Simulation summary

UZr2C3 (Immm) | GGA-PBEsol | resistivity of a square wire of width 8 nm at 300 K: 17.9 uOhm cm
rock-salt YSe (Fm-3m) | GGA-PBEsol | resistivity of a square wire of width 8 nm at 300 K: 36.8 uOhm cm
CaNiSi3 (I4mm) | GGA-PBEsol | resistivity of a square wire of width 8 nm at 300 K: 26.7 uOhm cm